DFT results

When MgMnGe2O6 [C2/c] is calculated with r2SCAN+U, the pressure derivative of the band gap is -5.7 meV/GPa, the computed bandgap volume deformation potential αV is 0.68 eV, the computed volume deformation potential of the minimum direct band gap is 0.64 eV, the d(log moment)/d(log volume) is 0.03 and the modulus of hydrostatic compression is 118 GPa.

When RbGaS2 [C2/c, No. 15] is calculated with r2SCAN+rVV10, the pressure derivative of the band gap is 119 meV/GPa, the computed bandgap volume deformation potential αV is -4.11 eV, the computed volume deformation potential of the minimum direct band gap is -4.11 eV and the modulus of hydrostatic compression is 34.6 GPa.

We ran r2SCAN+rVV10 on C11H13CuNO6 [P2_1, No. 4] and found that its pressure derivative of the band gap is 12.4 meV/GPa, its computed bandgap volume deformation potential αV is -0.24 eV, its computed volume deformation potential of the minimum direct band gap is 0.27 eV and its modulus of hydrostatic compression is 19.2 GPa.

When Bi2Sn3Te6 [R-3m, No. 166] is calculated with r2SCAN+rVV10, the pressure derivative of the band gap is -74.3 meV/GPa, the computed bandgap volume deformation potential αV is 2.61 eV, the computed volume deformation potential of the minimum direct band gap is 2.61 eV and the modulus of hydrostatic compression is 35.2 GPa.

We ran r2SCAN+rVV10 on C11H9CuIN3O [P-1] and found that its pressure derivative of the band gap is -109 meV/GPa, its computed bandgap volume deformation potential αV is 1.22 eV, its computed volume deformation potential of the minimum direct band gap is 1.12 eV and its modulus of hydrostatic compression is 11.2 GPa.

We ran r²SCAN on Sr3Lu4O9 [R3] and found that its pressure derivative of the band gap is 17.9 meV/GPa, its computed bandgap volume deformation potential αV is -2.28 eV, its computed volume deformation potential of the minimum direct band gap is -2.28 eV and its modulus of hydrostatic compression is 127 GPa.

We ran r2SCAN+rVV10 on La2OSe2 [Pnma, No. 62] and found that its pressure derivative of the band gap is -39.9 meV/GPa, its computed bandgap volume deformation potential αV is 2.31 eV, its computed volume deformation potential of the minimum direct band gap is 2.31 eV and its modulus of hydrostatic compression is 57.8 GPa.

We ran r2SCAN+rVV10 on Ba3GeSe4 [Pmn21] and found that its pressure derivative of the band gap is -67.5 meV/GPa, its computed bandgap volume deformation potential αV is 2.34 eV, its computed volume deformation potential of the minimum direct band gap is 2.34 eV and its modulus of hydrostatic compression is 34.6 GPa.

We ran r²SCAN on SrTb2S4 [Pnma, No. 62] (remark: 4f levels left out) and found that its pressure derivative of the band gap is -55.0 meV/GPa, its computed bandgap volume deformation potential αV is 3.29 eV, its computed volume deformation potential of the minimum direct band gap is 3.29 eV and its modulus of hydrostatic compression is 59.7 GPa.

When MgNiF4 [Cmmm] is calculated with r2SCAN+U, the pressure derivative of the band gap is 10.9 meV/GPa, the computed bandgap volume deformation potential αV is -1.24 eV, the computed volume deformation potential of the minimum direct band gap is -1.25 eV, the d(log moment)/d(log volume) is -0.01 and the modulus of hydrostatic compression is 114 GPa.

We ran r²SCAN on MgAl2O4 [Imma] and found that its pressure derivative of the band gap is 44.9 meV/GPa, its computed bandgap volume deformation potential αV is -9.47 eV, its computed volume deformation potential of the minimum direct band gap is -9.44 eV and its modulus of hydrostatic compression is 211 GPa. As measured, MgAl2O4 (spinel, Fd-3m) has a bulk modulus of 196 GPa (from measured single-crystal elastic constants).

When Sr7CaTi8O24 [Pm-3m, No. 221] is calculated with r²SCAN, the pressure derivative of the band gap is 11.9 meV/GPa, the computed bandgap volume deformation potential αV is -2.26 eV and the modulus of hydrostatic compression is 190 GPa.